First-principles data

hexagonal Li3N(10-10)/trigonal BaMg2P2(0001) interface; r2SCAN+rVV10; ideal work of separation (W_sep) 1.36 J/m2; d_min (film–substrate) 2.08 angstrom; interface dipole potential step ΔV -1.35 eV
P63mc MoN(10-10) on Pm-3m TbMg(110); r2SCAN+rVV10; ideal work of separation (W_sep) 3.47 J/m2; d_min (film–substrate) 2.16 angstrom; contact potential across the interface 1.15 eV